{"compound": "AlTi4N3", "space_group": "P63/mmc", "system": "double counting: fixed, bands: pbesol, kelvin: 600", "method": "PBEsol+DMFT at 600 K with a fixed double counting", "relative DMFT spectral weight of the magnetic ions at the poorer gap edge (taken as 0 for no gap or a gap set by a wide band) [%]": 0.00, "electronic heat capacity coefficient by DMFT [mJ/(mol K²)]": 3.2, "observed": "AlTi4N3 (P63/mmc): Sommerfeld coefficient 8.16 mJ/(mol K²) (adiabatic calorimetry)"}
{"compound": "Ga1 N2 Ti4", "space_group": "Cmcm, orthorhombic", "method": "PBEsol+DMFT at 600 K with a fixed double counting", "relative DMFT spectral weight of the magnetic ions at the poorer gap edge (taken as 0 for no gap or a gap set by a wide band) [%]": 0.00, "electronic heat capacity coefficient by DMFT [mJ/(mol K²)]": 9.87}
{"compound": "VCo7", "space_group": "P-6m2", "method": "r2SCAN+DMFT at 600 K with a fixed double counting", "relative DMFT spectral weight of the magnetic ions at the poorer gap edge (taken as 0 for no gap or a gap set by a wide band) [%]": 0.00, "electronic heat capacity coefficient by DMFT [mJ/(mol K²)]": 56}
{"compound": "H2 Hf1 Mn2 Ti2", "space_group": "I4/mmm, tetragonal", "system": "double counting: fixed, bands: r2scan, kelvin: 600", "method": "r2SCAN+DMFT at 600 K with a fixed double counting", "relative DMFT spectral weight of the magnetic ions at the poorer gap edge (taken as 0 for no gap or a gap set by a wide band) [%]": 0.00, "electronic heat capacity coefficient by DMFT [mJ/(mol K²)]": 16.1}